Computed values

r²SCAN run on TiRh2Cu (Pmmn, #59) finished: maximum copper nuclear quadrupole resonance (NQR) frequency = 0.255 MHz
r²SCAN run on ThFe4As12 (Im-3) finished: maximum arsenic nuclear quadrupole resonance (NQR) frequency = 56.9 MHz